First-principles data

OFR2 predicts that W2HfN (space group P4/nmm) has a unit cell volume (Z = 2) of 109.7 Å³ and a volume per atom of 13.72 Å³.

r²SCAN predicts that CdRb3H5 (space group I4/mcm) has a cell volume V of 768.9 Å³, a number of formula units Z of 4 and a volume per atom of 21.36 Å³.

GGA-PBEsol predicts that Zn3Au2Y3 (space group Cmcm) has a cell volume V of 660.6 Å³, a number of atoms in the cell of 32 and a volume per atom of 20.64 Å³.

PET-OMat-S (machine-learned potential) predicts that Sc2CdS4 (space group P-42m) has a volume of the conventional unit cell of 190.3 Å³, a number of atoms in the cell of 7 and a volume per atom of 27.19 Å³.

MACE-MPA-0 (machine-learned potential) predicts that hexagonal-diamond germanium has a unit cell volume of 94.29 Å³ and a number of atoms in the cell of 4.

r²SCAN predicts that gallium(II) sulfide (space group R3m) has a unit cell volume (hexagonal axes, 12 atoms) of 270.7 Å³.

r2SCAN+U gives iron(II) chloride (space group Cmc2_1) a unit-cell volume (Z = 4) of 275.4 Å³.

r²SCAN predicts that cubic perovskite strontium cobaltite (space group Pm-3m) has a unit cell volume of 55.00 Å³, a number of formula units Z of 1 and a volume per atom of 11.00 Å³.

r2SCAN+SOC gives HfSc2N (space group Immm) a unit cell volume of 144.7 Å³ and a number of formula units Z of 2.

GGA-PBE gives NbWSi4 (space group Amm2) a cell volume V of 173.5 Å³ and a number of formula units Z of 2.

GGA-PBEsol gives strontium hafnate (space group P4/mbm) a volume of the unit cell of 135.5 Å³ and a number of atoms in the cell of 10.

LDA predicts that GeSiO4 (space group C2) has a unit cell volume of 358.5 Å³ and a number of formula units Z of 4.

r²SCAN predicts that ordered Sr0.5Ca0.5CO3 (space group Pmc2_1) has a unit cell volume (20 atoms) of 246.2 Å³.

GGA-PBE gives Rh4Eu3La4Te5 (space group R-3m) a unit cell volume (hexagonal axes, Z = 3) of 1436 Å³.

GGA-PBEsol predicts that W4Ag2YLaO16 (space group C2) has a volume of the conventional unit cell of 625.5 Å³ and a number of atoms in the cell of 48.

r²SCAN gives MnFe2NiN (space group P4/mmm) a cell volume V of 55.50 Å³ and a number of formula units Z of 1.

r²SCAN gives PdLaBa2O6 (space group Fm-3m) a unit cell volume of 627.5 Å³, a number of atoms in the cell of 40 and a volume per atom of 15.69 Å³.

r²SCAN predicts that Ti2CaSrO6 (space group Cmmm) has a unit cell volume of 232.0 Å³ and a number of formula units Z of 2.

HSE gives Pb2Cd2RbCs3 (space group Pm) a volume of the conventional unit cell of 383.0 Å³ and a number of formula units Z of 1.

r²SCAN predicts that Pd5Ni4 (space group I4/mmm) has a conventional cell volume (Z = 2) of 238.9 Å³ and a volume per atom of 13.27 Å³.

HSE predicts that ZnSc2Zr3 (space group P4/mmm) has a unit cell volume of 133.1 Å³ and a number of atoms in the cell of 6.

GGA-PBEsol predicts that In2Zr4BO (space group P-3m1) has a unit cell volume of 145.2 Å³ and a number of formula units Z of 1.

r2SCAN+U gives CrAgK2F6 (space group Fm-3m) a conventional cell volume (Z = 4) of 618.8 Å³.

GGA-PBEsol predicts that HoCoC (space group P42/mmc) has a cell volume V of 86.53 Å³, a number of formula units Z of 2 and a volume per atom of 14.42 Å³.

r²SCAN gives beta-molybdenum diboride (space group R-3m) a conventional cell volume (hexagonal axes, Z = 6) of 164.2 Å³ and a volume per atom of 9.120 Å³.

r2SCAN+rVV10 gives Ag5In (space group P-62m) a unit-cell volume (Z = 1) of 105.5 Å³.

r²SCAN gives Sn4Ge9Pb3 (space group P3m1) a cell volume of 466.2 Å³ and a number of formula units Z of 1.

BEEF-vdW gives AlAu2Mg (space group P4/mmm) a unit cell volume (Z = 1) of 69.99 Å³.

GGA-PBEsol predicts that magnesium ditelluride (space group P6_3/mmc) has a conventional cell volume (6 atoms) of 194.0 Å³.

PET-OMAD-S (machine-learned potential) gives Ga2CuLa (space group R-3m) a unit cell volume (hexagonal axes) of 239.9 Å³ and a number of formula units Z of 3.

r2SCAN+rVV10 gives BiSb5 (space group Cc) a volume of the conventional unit cell of 759.1 Å³, a number of formula units Z of 4 and a volume per atom of 31.63 Å³.

HISS predicts that AgLuYO2 (space group I4mm) has a cell volume of 177.9 Å³ and a number of atoms in the cell of 10.